Computed values

DFT (r2SCAN) predicts that monoclinic AgCrTiS4 (Cm) has a bulk modulus of 60 GPa.
hybrid DFT (HSE06) predicts that CdI2-type vanadium(II) chloride has a computed least direct gap of 4.33 eV.
hybrid DFT (HSE06) gives monoclinic Sr3OTe2 (C2/c) a computed band gap of 3.3 eV.
hybrid DFT (HSE06) gives tetragonal BaMg28Cd2ZnO32 (I4/mmm) a formation energy of -2.5 eV/atom.
DFT (r2SCAN) gives α-gallium oxide (R-3c) (ε_biax = -3.6% in the (10-10) plane, all other strains zero) an energy relative to the unstrained cell of 45.37 meV/atom and a mean in-plane stress, positive in tension of -22.68 GPa.
DFT (r2SCAN) predicts that rhombohedral Ac6OsO12 (R-3) has a mean on site force constant (Ac) of 193 N/m, a mean on site force constant (Os) of 576 N/m and a mean on site force constant (O) of 136 N/m.
r2SCAN+rVV10 predicts that TiAl(101) deposited on GdScO3(110) has a shortest distance across of 1.90 Å and an interface dipole of 1.37 eV.
DFT (r2SCAN) predicts that Y3Cu4Si4 (Immm) has an electron phonon coupling lambda of 0.17, a three lowest branches share of lambda of 16 %, a superconducting temperature of 0.00 K, a superconducting temperature anisotropic of 0.00 K, a Sommerfeld coefficient with phonon enhancement of 5.9 mJ/(K² mol of formula units) and a states of both spins at Fermi level of 0.19 per eV per atom.
DFT (r2SCAN) gives rhombohedral Au2SiSb (R-3m) an interband ε2 (3 eV) of 9.1 and an interband ε2 (5 eV) of 3.2.
hybrid DFT (HSE06) predicts that As on Si's site in γ-Y2Si2O7 (P21/c) has a transition level above valence band (+1/-1) of 3.91 eV, a transition level below conduction band (+1/-1) of 2.82 eV, a transition level above valence band (-1/-3) of 5.89 eV and a transition level below conduction band (-1/-3) of 0.84 eV.
DD-r2SCANH with spin-orbit coupling gives monoclinic KCu4AsS4 (P21) (structure relaxed at the r²SCAN level) a computed least direct gap of 2.28 eV.
DFT (r2SCAN) predicts that orthorhombic calcium metatantalate (Pnma) has a mean linear thermal expansion at 300 K of 8.1 ppm/K, a mean linear thermal expansion from 300 to 1000 K of 9.4 ppm/K, a fully quasi harmonic thermal expansion at 300 K of 8.5 ppm/K, a mean Gruneisen parameter at 300 K of 1.30, a thermal pressure at 300 K of 3.3 MPa/K and a zero point swelling of 0.68 % of volume.
r2SCAN with HSE06 band edges predicts that Al on the Hf site in triclinic CaHfTi2O7 (P-1) (lattice site 2i, frac. coords [0.5, 0.76, 0.97]) has a unpaired electrons (charge +3) of 0.00, a unpaired electrons (charge +2) of 1, a unpaired electrons (charge +1) of 0.00 and a unpaired electrons (charge -1) of 0.00.
DFT (r2SCAN) gives Pt4SiGe3 (Pm) (-1% biaxial strain in the (100) plane) a longest distance from Pt to its first shell of neighbours of 3.071 Å and a strain normal to the (100) plane of 1.087 %.
DFT (r2SCAN) gives hexagonal Mg2RhSi (P63/mmc) a bulk modulus of 100 GPa.
r2SCAN+rVV10 predicts that triclinic BaCu2Sb2Se6 (P-1) has a quadrupole coupling size (Cu) of 52.9 MHz, a highest NQR line (Cu) of 26.8 MHz, a field gradient Vzz (Sb) of -13.3 ×10²¹ V/m², a field gradient's asymmetry (Sb) of 0.87, a quadrupole coupling size (Sb) of 174 MHz and a highest NQR line (Sb) of 47.1 MHz.